Simulation summary

When Mg3Bi (Pm-3m) is calculated with r2SCAN, the states at the Fermi level per eV per atom of its element (Bi 6s) is 0.039 and the states at the Fermi level per eV per atom of its element (Bi 6p) is 0.23.

We ran r2SCAN on intermetallic V4Ni5Rh4 (I4/m, tetragonal) and found that its states at the Fermi level per eV per atom of its element (V 3d) is 1.46, its states at the Fermi level per eV per atom of its element (Ni 3d) is 0.75 and its states at the Fermi level per eV per atom of its element (Rh 4d) is 0.51.

We ran r2SCAN on Co8RhS8 (Fm-3m) and found that its states at the Fermi level per eV per atom of its element (Co 3d) is 0.45, its states at the Fermi level per eV per atom of its element (Rh 4d) is 0.047 and its states at the Fermi level per eV per atom of its element (S 3p) is 0.095.

When Zr6FeSb2 (P-62m) is calculated with r2SCAN, the states at the Fermi level per eV per atom of its element (Zr 4d) is 0.74, the states at the Fermi level per eV per atom of its element (Fe 3d) is 0.65, the states at the Fermi level per eV per atom of its element (Sb 5s) is 0.005 and the states at the Fermi level per eV per atom of its element (Sb 5p) is 0.065.

We ran r2SCAN+rVV10 on intermetallic Ba2Zn (I4/mmm, tetragonal) and found that its states at the Fermi level per eV per atom of its element (Ba 5d) is 1.12 and its states at the Fermi level per eV per atom of its element (Zn 3d) is 0.009.

When LaCoIrSn2 (P4/nmm) is calculated with r2SCAN, the states at the Fermi level per eV per atom of its element (La 5d) is 0.56, the states at the Fermi level per eV per atom of its element (La 4f) is 0.077, the states at the Fermi level per eV per atom of its element (Co 3d) is 0.86, the states at the Fermi level per eV per atom of its element (Ir 5d) is 0.31, the states at the Fermi level per eV per atom of its element (Sn 5s) is 0.024 and the states at the Fermi level per eV per atom of its element (Sn 5p) is 0.25.

We ran r2SCAN+rVV10 on Y8PtSb3Te4 (R-3m, rhombohedral) and found that its states at the Fermi level per eV per atom of its element (Y 4d) is 0.56, its states at the Fermi level per eV per atom of its element (Pt 5d) is 0.096, its states at the Fermi level per eV per atom of its element (Sb 5s) is 0.003, its states at the Fermi level per eV per atom of its element (Sb 5p) is 0.081, its states at the Fermi level per eV per atom of its element (Te 5s) is 0.003 and its states at the Fermi level per eV per atom of its element (Te 5p) is 0.063.

When Mn2Co2RhPtAl2 (P-4m2, tetragonal) is calculated with r2SCAN, the states at the Fermi level per eV per atom of its element (Mn 3d) is 0.35, the states at the Fermi level per eV per atom of its element (Co 3d) is 0.31, the states at the Fermi level per eV per atom of its element (Rh 4d) is 0.31, the states at the Fermi level per eV per atom of its element (Pt 5d) is 0.12 and the states at the Fermi level per eV per atom of its element (Al 3p) is 0.17.

We ran r2SCAN on intermetallic Hf2TiRh (P4/mmm, tetragonal) and found that its states at the Fermi level per eV per atom of its element (Hf 5d) is 0.38, its states at the Fermi level per eV per atom of its element (Ti 3d) is 0.45 and its states at the Fermi level per eV per atom of its element (Rh 4d) is 0.22.

When intermetallic CaLaPd4Ga2 (P-6m2, hexagonal) is calculated with r2SCAN, the states at the Fermi level per eV per atom of its element (Ca 3d) is 0.27, the states at the Fermi level per eV per atom of its element (La 5d) is 0.74, the states at the Fermi level per eV per atom of its element (La 4f) is 0.076, the states at the Fermi level per eV per atom of its element (Pd 4d) is 0.18, the states at the Fermi level per eV per atom of its element (Ga 4s) is 0.052 and the states at the Fermi level per eV per atom of its element (Ga 4p) is 0.61.

When intermetallic Y3Zn3In2 (Cmcm, orthorhombic) is calculated with r2SCAN, the states at the Fermi level per eV per atom of its element (Y 4d) is 1.14, the states at the Fermi level per eV per atom of its element (Zn 3d) is 0.016, the states at the Fermi level per eV per atom of its element (In 5s) is 0.020 and the states at the Fermi level per eV per atom of its element (In 5p) is 0.33.

We ran r2SCAN+rVV10 on Nb2Se3 (P3m1) and found that its states at the Fermi level per eV per atom of its element (Nb 4d) is 0.94 and its states at the Fermi level per eV per atom of its element (Se 4p) is 0.12.

We ran r2SCAN on Rb10Au4S (R-3m) and found that its states at the Fermi level per eV per atom of its element (Au 5d) is 0.006 and its states at the Fermi level per eV per atom of its element (S 3p) is 0.10.

When Sc7SbS5 (Cmcm, orthorhombic) is calculated with r2SCAN, the states at the Fermi level per eV per atom of its element (Sc 3d) is 1.03, the states at the Fermi level per eV per atom of its element (Sb 5s) is 0.009, the states at the Fermi level per eV per atom of its element (Sb 5p) is 0.071 and the states at the Fermi level per eV per atom of its element (S 3p) is 0.060.

We ran r2SCAN+rVV10 on La6Ge2SiSe3 (C2/m) and found that its states at the Fermi level per eV per atom of its element (La 5d) is 0.12, its states at the Fermi level per eV per atom of its element (La 4f) is 0.031, its states at the Fermi level per eV per atom of its element (Ge 4s) is 0.00, its states at the Fermi level per eV per atom of its element (Ge 4p) is 0.27, its states at the Fermi level per eV per atom of its element (Si 3p) is 0.24 and its states at the Fermi level per eV per atom of its element (Se 4p) is 0.043.

When the magnesium platinum germanide Mg2Pt3Ge (P63/mmc, hexagonal) is calculated with r2SCAN, the states at the Fermi level per eV per atom of its element (Pt 5d) is 0.21, the states at the Fermi level per eV per atom of its element (Ge 4s) is 0.064 and the states at the Fermi level per eV per atom of its element (Ge 4p) is 0.52.